First-principles data

formula, symmetry, functional, ratio of bulk to shear moduli (K/G), speed of longitudinal sound waves [km/s], transverse sound velocity [km/s], average elastic wave velocity v_m [km/s], Debye temperature (Θ_D) [K], "κ_ph,min [W/m-K]"
K4Eu2UGe4O16, "P-1, #2", r2SCAN, 1.95, 4.88, 2.69, 3.00, 352, 0.89